DFT results

| Compound | Symmetry | System | Method | Remark | Formation energy E$_f$ [eV] |
|---|---|---|---|---|---|
| strontium manganese trioxide | Pm$\bar{3}$m | neutral O vacancy ($\mathrm{V_{O}}$), under oxygen-rich conditions | r²SCAN | - | 2.45 |
| Ca4Al6O13 | I-43m | neutral Ca vacancy, 46-atom cell, from the pure elements | LDA | doubtful: it includes the strain energy of another functional's geometry | 10.14 |
| HfSi$_4$C$_5$ | I$\bar{4}$ | neutral C self-interstitial ($\mathrm{C_{i}}$), pure-element reservoirs, 40-atom supercell | PW91 | doubtful: it includes the strain energy of another functional's geometry | 4.79 |
| Ti3MoSi4 | Pmmm | neutral Ti vacancy (site 3 of 3), under -1.5% of biaxial strain in the (010) plane (on the ordered crystal's own axes), 32-atom cell, from the pure elements | GGA-PBEsol | - | 2.01 |